Calculations on Ga₂MgTi₂ (P4/mbm) with r2SCAN meta-GGA yield a modulus of rigidity (G) of 76.3 GPa, a Young's modulus (Y) of 184 GPa, a Poisson's ratio of 0.21, a theoretical density of 5.12 g/cc, an inverse volume compressibility of 105 GPa and an A_U of 0.98.
With r2SCAN+U, we obtain for Li₅O₈Si₂V (C2) a modulus of rigidity (G) of 36 GPa and a Young's modulus (Y) of 94 GPa.
With r2SCAN+U+rVV10, we obtain for NbVO5 (P21/c) a modulus of rigidity (G) of 34 GPa and a Young's modulus (Y) of 78 GPa.
With r2SCAN meta-GGA, we obtain for KO₁₂P₃Sn₄ (R3c) a modulus of rigidity (G) of 15.4 GPa, a Young's modulus (Y) of 34.7 GPa, a Poisson's ratio of 0.13, a theoretical density of 3.87 g/cc, an inverse volume compressibility of 15.4 GPa and an A_U of 0.03. Experimentally, KO12P3Sn4 (R3c) has a density of 3.999 g/cm³ (X-ray density, X-ray diffraction).